Calculated properties

formula & symmetry & functional & min. internuclear distance [Å] \\
\hline
HfTa2MoC4 & C2/m & r²SCAN & 2.185 \\
ZrTa8Nb2 & C2/m & r²SCAN & 2.806 \\